Calculated properties

Formula, Space group, Theory, Result
MoWN2, Pmm2, PET-OMat-S (machine-learned potential), cell volume V 41.06 Å³; number of atoms in the cell 4
Cr2AlNbS6, R3, PBEsol, unit cell volume (hexagonal axes) 510.6 Å³; number of atoms in the cell 30
BeCd3S4, I-42m, PET-OMAD-S (machine-learned potential), volume of the conventional unit cell (Z = 2) 344.2 Å³
W2MoReSe8, Pm, PBE+D3(BJ), unit cell volume (12 atoms) 243.0 Å³